Calculated properties

At the r2SCAN level, RuRbAsO6 in P312 shows an electric field gradient (EFG) Vzz at rubidium nuclei of -1.65 ×10²¹ V/m², an electric field gradient asymmetry η at the rubidium nucleus of 0.00, a Rb quadrupolar coupling magnitude of 5.32 MHz, a max. NQR freq. (Rb) of 2.66 MHz, an electric field gradient (EFG) Vzz at ruthenium nuclei of -40.6 ×10²¹ V/m² and an electric field gradient asymmetry η at the ruthenium nucleus of 0.00.
At the r2SCAN+U level, MnCaSiO4 in Cmcm shows an electric field gradient (EFG) Vzz at calcium nuclei of 1.62 ×10²¹ V/m², an electric field gradient asymmetry η at the calcium nucleus of 0.25, a Ca quadrupolar coupling magnitude of 1.60 MHz, a max. NQR freq. (Ca) of 0.340 MHz, an electric field gradient (EFG) Vzz at manganese nuclei of -7.78 ×10²¹ V/m² and an electric field gradient asymmetry η at the manganese nucleus of 0.74.
According to r2SCAN+rVV10, MnPdTe6 in R-3 has an electric field gradient (EFG) Vzz at manganese nuclei of 0.98 ×10²¹ V/m², an electric field gradient asymmetry η at the manganese nucleus of 0.00, a Mn quadrupolar coupling magnitude of 7.84 MHz, a max. NQR freq. (Mn) of 2.35 MHz, an electric field gradient (EFG) Vzz at palladium nuclei of -0.95 ×10²¹ V/m² and an electric field gradient asymmetry η at the palladium nucleus of 0.00.
At the r2SCAN level, Cs3VO8C in Cm shows an electric field gradient (EFG) Vzz at vanadium nuclei of 4.72 ×10²¹ V/m², an electric field gradient asymmetry η at the vanadium nucleus of 0.48, a V quadrupolar coupling magnitude of 5.94 MHz, a max. NQR freq. (V) of 1.24 MHz, an electric field gradient (EFG) Vzz at carbon nuclei of 2.79 ×10²¹ V/m² and an electric field gradient asymmetry η at the carbon nucleus of 0.44.
According to r2SCAN+U, CoCrRuO6 in P42nm has an electric field gradient (EFG) Vzz at cobalt nuclei of -3.09 ×10²¹ V/m², an electric field gradient asymmetry η at the cobalt nucleus of 0.05, a Co quadrupolar coupling magnitude of 31.4 MHz, a max. NQR freq. (Co) of 6.73 MHz, an electric field gradient (EFG) Vzz at chromium nuclei of -4.84 ×10²¹ V/m² and an electric field gradient asymmetry η at the chromium nucleus of 0.76.
At the r2SCAN+rVV10 level, SbSe2O6 in R3 shows an electric field gradient (EFG) Vzz at antimony nuclei of -3.40 ×10²¹ V/m², an electric field gradient asymmetry η at the antimony nucleus of 0.00, a Sb quadrupolar coupling magnitude of 44.6 MHz and a max. NQR freq. (Sb) of 13.4 MHz.
At the r2SCAN+rVV10 level, InBiCaCl6 in P-31c shows an electric field gradient (EFG) Vzz at chlorine nuclei of 8.36 ×10²¹ V/m², an electric field gradient asymmetry η at the chlorine nucleus of 0.58, a Cl quadrupolar coupling magnitude of 16.5 MHz and a max. NQR freq. (Cl) of 8.70 MHz.
At the r2SCAN level, Cu2SiS3 in Cmc21 shows an electric field gradient (EFG) Vzz at copper nuclei of 2.85 ×10²¹ V/m², an electric field gradient asymmetry η at the copper nucleus of 0.17, a Cu quadrupolar coupling magnitude of 15.2 MHz, a max. NQR freq. (Cu) of 7.63 MHz, an electric field gradient (EFG) Vzz at silicon nuclei of -3.46 ×10²¹ V/m² and an electric field gradient asymmetry η at the silicon nucleus of 0.69.
According to r2SCAN, CrSiSe2F in P4/mmm has an electric field gradient (EFG) Vzz at chromium nuclei of -0.32 ×10²¹ V/m², an electric field gradient asymmetry η at the chromium nucleus of 0.00, a Cr quadrupolar coupling magnitude of 1.17 MHz, a max. NQR freq. (Cr) of 0.585 MHz, an electric field gradient (EFG) Vzz at silicon nuclei of 4.62 ×10²¹ V/m² and an electric field gradient asymmetry η at the silicon nucleus of 0.00.
At the r2SCAN+U level, GaNiBO4 in Cmcm shows an electric field gradient (EFG) Vzz at nickel nuclei of -0.75 ×10²¹ V/m², an electric field gradient asymmetry η at the nickel nucleus of 0.71, a Ni quadrupolar coupling magnitude of 2.93 MHz, a max. NQR freq. (Ni) of 1.58 MHz, an electric field gradient (EFG) Vzz at gallium nuclei of 8.51 ×10²¹ V/m² and an electric field gradient asymmetry η at the gallium nucleus of 0.96.
According to r2SCAN, HoNaP2O7 in P21/c has an electric field gradient (EFG) Vzz at sodium nuclei of -0.69 ×10²¹ V/m², an electric field gradient asymmetry η at the sodium nucleus of 0.32, a Na quadrupolar coupling magnitude of 1.74 MHz and a max. NQR freq. (Na) of 0.886 MHz.
According to r2SCAN, LuCo6Ge6 in P6/mmm has an electric field gradient (EFG) Vzz at lutetium nuclei of -7.28 ×10²¹ V/m², an electric field gradient asymmetry η at the lutetium nucleus of 0.00, a Lu quadrupolar coupling magnitude of 614 MHz, a max. NQR freq. (Lu) of 132 MHz, an electric field gradient (EFG) Vzz at cobalt nuclei of -1.99 ×10²¹ V/m² and an electric field gradient asymmetry η at the cobalt nucleus of 0.38.